When SrSc$_{4}$Te$_{6}$ in Cmcm, no. 63 is calculated with r²SCAN+rVV10, the energy above hull is 59 meV/atom, the cohesive energy is 4.57 eV/atom, the states at Fermi level is 0.50 per eV per atom, the unenhanced Sommerfeld coefficient is 12.9 mJ/(mol K²), the density is 5.48 g/cm³ and the formation energy with spin-orbit coupling is -1.488 eV/atom.
We ran r²SCAN+rVV10 on Ti3Te4Se2 in P3m1 and found that its energy above hull is 4 meV/atom, its cohesive energy is 4.34 eV/atom, its states at Fermi level is 0.34 per eV per atom, its unenhanced Sommerfeld coefficient is 7.29 mJ/(mol K²), its density is 5.83 g/cm³ and its formation energy with spin-orbit coupling is -0.987 eV/atom.
We ran r²SCAN+rVV10 on CoCrSe$_{2}$ in Pmm2, no. 25 and found that its energy above hull is 179 meV/atom, its cohesive energy is 3.97 eV/atom, its states at Fermi level is 0.29 per eV per atom, its unenhanced Sommerfeld coefficient is 2.72 mJ/(mol K²) and its density is 5.42 g/cm³.
We ran r²SCAN on LaAg12 in I4/mmm and found that its energy above hull is 24 meV/atom, its cohesive energy is 3.02 eV/atom, its states at Fermi level is 0.31 per eV per atom, its unenhanced Sommerfeld coefficient is 9.4 mJ/(mol K²) and its density is 9.53 g/cm³.
We ran r²SCAN+rVV10 on Sr2RhAs in Amm2 and found that its energy above hull is 132 meV/atom, its cohesive energy is 4.01 eV/atom, its states at Fermi level is 0.32 per eV per atom, its unenhanced Sommerfeld coefficient is 3.04 mJ/(mol K²) and its density is 5.45 g/cm³.
We ran r²SCAN on HfCoAs in Pnma, no. 62 and found that its energy above hull is 46 meV/atom, its cohesive energy is 5.42 eV/atom, its states at Fermi level is 0.10 per eV per atom, its unenhanced Sommerfeld coefficient is 0.75 mJ/(mol K²), its density is 11.81 g/cm³ and its formation energy with spin-orbit coupling is -0.771 eV/atom.
We ran r²SCAN on La3Ag9Ga2 in Immm and found that its energy above hull is 91 meV/atom, its cohesive energy is 3.35 eV/atom, its states at Fermi level is 0.52 per eV per atom, its unenhanced Sommerfeld coefficient is 17.1 mJ/(mol K²) and its density is 8.32 g/cm³.
When CoB in Pnma, no. 62 is calculated with r²SCAN, the energy above hull is 0.0 meV/atom, the cohesive energy is 5.75 eV/atom, the states at Fermi level is 0.11 per eV per atom, the unenhanced Sommerfeld coefficient is 0.54 mJ/(mol K²) and the density is 7.67 g/cm³. In the lab, it shows a Sommerfeld coefficient of 0.66 mJ/(mol K²) and a density of 7.323 g/cm³ (X-ray).
We ran r²SCAN on PrPdSn in P$\bar{6}$2m, no. 189 (remark: 4f levels left out) and found that its energy above hull is 0.0 meV/atom, its states at Fermi level is 0.31 per eV per atom, its unenhanced Sommerfeld coefficient is 2.22 mJ/(mol K²), its density is 8.64 g/cm³ and its formation energy with spin-orbit coupling is -0.946 eV/atom.
We ran r²SCAN on HfFe$_{4}$Pd in F$\bar{4}$3m, no. 216 and found that its energy above hull is 110 meV/atom, its cohesive energy is 5.03 eV/atom, its states at Fermi level is 0.87 per eV per atom, its unenhanced Sommerfeld coefficient is 12.24 mJ/(mol K²), its density is 10.29 g/cm³ and its formation energy with spin-orbit coupling is -0.176 eV/atom.
When CaCoGe$_{2}$ in Cmcm, no. 63 is calculated with r²SCAN, the energy above hull is 44 meV/atom, the cohesive energy is 4.06 eV/atom, the states at Fermi level is 0.55 per eV per atom, the unenhanced Sommerfeld coefficient is 5.20 mJ/(mol K²) and the density is 5.59 g/cm³.
We ran r²SCAN on Ca$_{2}$CoCu$_{3}$Ge$_{4}$ in P$\bar{4}$m2, no. 115 and found that its energy above hull is 50 meV/atom, its cohesive energy is 3.97 eV/atom, its states at Fermi level is 0.37 per eV per atom, its unenhanced Sommerfeld coefficient is 8.8 mJ/(mol K²) and its density is 6.02 g/cm³.
We ran r²SCAN on Ca5Au4In in P4/mmm and found that its energy above hull is 31 meV/atom, its cohesive energy is 3.42 eV/atom, its states at Fermi level is 0.58 per eV per atom, its unenhanced Sommerfeld coefficient is 13.7 mJ/(mol K²), its density is 7.50 g/cm³ and its formation energy with spin-orbit coupling is -0.773 eV/atom.
We ran r²SCAN on Sc$_{2}$MgPd$_{4}$Ga in P4/mmm, no. 123 and found that its energy above hull is 15 meV/atom, its cohesive energy is 4.48 eV/atom, its states at Fermi level is 0.51 per eV per atom, its unenhanced Sommerfeld coefficient is 9.60 mJ/(mol K²) and its density is 7.73 g/cm³.
When Au2Ga13 in P-1 is calculated with r²SCAN, the energy above hull is 103 meV/atom, the cohesive energy is 2.90 eV/atom, the states at Fermi level is 0.35 per eV per atom, the unenhanced Sommerfeld coefficient is 12.3 mJ/(mol K²), the density is 7.84 g/cm³ and the formation energy with spin-orbit coupling is 0.005 eV/atom.
When UNiAl in P$\bar{6}$2m, no. 189 is calculated with r²SCAN, the energy above hull is 77 meV/atom, the cohesive energy is 4.94 eV/atom, the states at Fermi level is 0.52 per eV per atom, the unenhanced Sommerfeld coefficient is 3.66 mJ/(mol K²), the density is 10.2 g/cm³ and the formation energy with spin-orbit coupling is -0.400 eV/atom. As measured, it has a Sommerfeld coefficient of 164.1 mJ/(mol K²).
When V$_{5}$Ru in Cmmm, no. 65 is calculated with r²SCAN, the energy above hull is 1 meV/atom, the cohesive energy is 5.20 eV/atom, the states at Fermi level is 0.92 per eV per atom, the unenhanced Sommerfeld coefficient is 13.02 mJ/(mol K²) and the density is 7.49 g/cm³.
When cesium dysprosium uranium sulfide (Cs3Dy2US6) in C2/m is calculated with r²SCAN+rVV10, the energy above hull is 7 meV/atom, the states at Fermi level is 0.14 per eV per atom, the unenhanced Sommerfeld coefficient is 4.0 mJ/(mol K²), the density is 5.47 g/cm³, the net moment without 4f moments is 3 μB per formula unit and the formation energy with spin-orbit coupling is -2.012 eV/atom.
When Y$_{4}$RuIr$_{3}$ in I4/mmm, no. 139 is calculated with r²SCAN, the energy above hull is 20 meV/atom, the cohesive energy is 6.26 eV/atom, the states at Fermi level is 0.38 per eV per atom, the unenhanced Sommerfeld coefficient is 7.04 mJ/(mol K²), the density is 10.83 g/cm³ and the formation energy with spin-orbit coupling is -0.725 eV/atom.
We ran r²SCAN on Ni8In2Se in P4/mmm and found that its energy above hull is 94 meV/atom, its cohesive energy is 4.12 eV/atom, its states at Fermi level is 0.43 per eV per atom, its unenhanced Sommerfeld coefficient is 11.1 mJ/(mol K²) and its density is 9.17 g/cm³.
We ran r²SCAN on Sc$_{2}$BiS in R3m, no. 160 and found that its energy above hull is 132 meV/atom, its cohesive energy is 4.68 eV/atom, its states at Fermi level is 0.74 per eV per atom, its unenhanced Sommerfeld coefficient is 7.00 mJ/(mol K²), its density is 6.30 g/cm³ and its formation energy with spin-orbit coupling is -1.346 eV/atom.
When ScTi$_{5}$Ru$_{6}$ in Immm, no. 71 is calculated with r²SCAN, the energy above hull is 4 meV/atom, the cohesive energy is 6.24 eV/atom, the states at Fermi level is 0.23 per eV per atom, the unenhanced Sommerfeld coefficient is 6.6 mJ/(mol K²) and the density is 8.38 g/cm³.
When Mg$_{5}$ZnGa$_{2}$ in P6$_{3}$/mmc, no. 194 is calculated with r²SCAN, the energy above hull is 52 meV/atom, the cohesive energy is 2.06 eV/atom, the states at Fermi level is 0.27 per eV per atom, the unenhanced Sommerfeld coefficient is 5.04 mJ/(mol K²) and the density is 3.34 g/cm³.
When Pt3Te2 in R32 is calculated with r²SCAN, the energy above hull is 42 meV/atom, the cohesive energy is 4.58 eV/atom, the states at Fermi level is 0.31 per eV per atom, the unenhanced Sommerfeld coefficient is 3.70 mJ/(mol K²), the density is 13.12 g/cm³ and the formation energy with spin-orbit coupling is -0.206 eV/atom.